DFT results

BaSi₂B₂O₈ [P321, no. 150], temperature: 300
functional: DFT (r2SCAN)
isotropic average of the lattice thermal conductivity tensor at room temperature without isotopic disorder (phonon Boltzmann equation, r2SCAN meta-GGA): 6.42 W/m·K
proportion of heat-carrying phonon scattering due to four-phonon interactions in an r2SCAN BTE calculation at room temperature: 17 %
phonon MFP at 50% of cumulative κL at room temperature from the Boltzmann transport equation with r2SCAN: 7.5 nm

CdSeO3 [Pnma]
functional: DFT (r2SCAN)
isotropic average of the lattice thermal conductivity tensor at room temperature without isotopic disorder (phonon Boltzmann equation, r2SCAN meta-GGA): 3.87 W/m·K
proportion of heat-carrying phonon scattering due to four-phonon interactions in an r2SCAN BTE calculation at room temperature: 7 %